{"compound": "C₉H₇N₃OS", "space_group": "P1̄, No. 2", "method": "SevenNet-0+D3(BJ) (machine-learned potential)", "conventional cell volume (42 atoms) [Å³]": 450.1}
{"compound": "Pd₂Cd₅Ag", "space_group": "Cmmm, No. 65", "method": "vdW-DF3-opt1", "volume of the conventional unit cell (16 atoms) [Å³]": 284.9}
{"compound": "Ti₄MnCo₃", "space_group": "P4/mmm, No. 123", "method": "PET-OMat-S (machine-learned potential)", "unit-cell volume (Z = 1) [Å³]": 105.3}
{"compound": "β-white phosphorus", "method": "r2SCAN+rVV10", "cell volume [Å³]": 625.4, "number of atoms in the cell": 24}
{"compound": "Rb₂TlPb₃F₉", "space_group": "P31m, No. 157", "method": "DFT (PBEsol)", "volume of the unit cell [Å³]": 289.9, "number of atoms in the cell": 15}
{"compound": "Hf₃ZnO", "space_group": "Cmcm, No. 63", "method": "r2SCAN+rVV10", "unit cell volume [Å³]": 320.2, "number of formula units Z": 4, "volume per atom [Å³]": 16.01}
{"compound": "AlB₂P₂Sb", "space_group": "P3m1, No. 156", "method": "DFT (PBEsol)", "volume of the unit cell (6 atoms) [Å³]": 99.52}
{"compound": "AgPt₅F₂₈", "space_group": "P1̄, No. 2", "method": "r2SCAN meta-GGA", "conventional cell volume [Å³]": 546.7, "number of atoms in the cell": 34}